Computed values

According to GGA-PBEsol, barium cyanamide (BaCN2) in P6_3/mmc has a crystal density of 3.70 g/cc. In experiments on BaCN2 (orthorhombic, Pn21a or Pnma), the density is 3.11 g/cm³ (single crystal, X-ray density, X-ray diffraction).